novgorodovaite (Ca2(C2O4)Cl2·2H2O) was studied in DFT (r2SCAN), where its rate of change of the band gap with pressure equals 17.7 meV/GPa, its computed hydrostatic deformation potential of the gap (dE_g/dlnV) equals -0.77 eV, its computed hydrostatic deformation potential of the lowest direct gap (dE/d ln V) equals -0.69 eV and its hydrostatic bulk modulus equals 43.7 GPa.